DFT results

r²SCAN with spin–orbit coupling gives hole transport in InCuGeSe$_4$ [I$\bar{4}$] (remark: The undoped crystal's own electrons and holes change the coefficient by 10 μV/K or more up to 10¹⁸ per cm³ at 900 K, and the second set's often at heavier doping and lower temperature too. Those values hang on the gap, and on giving electrons and holes the same relaxation time. r2SCAN usually makes a gap too narrow. HSE06 gives these bands a gap of 1.64 eV) a thermopower at room temperature for a doping level of 1e+18 cm⁻³ of 495 uV/K, a thermopower at room temperature for a doping level of 1e+19 cm⁻³ of 310 uV/K, a thermopower at room temperature for a doping level of 1e+20 cm⁻³ of 174 uV/K and a thermopower at room temperature for a doping level of 1e+21 cm⁻³ of 88 uV/K.
r²SCAN gives NiRh4Al5 [P4/mmm] a 3d-projected local density of states at the Fermi level per eV per nickel atom of 0.66, a 4d-projected local density of states at the Fermi level per eV per rhodium atom of 0.37 and a 3p-projected local density of states at the Fermi level per eV per aluminum atom of 0.18.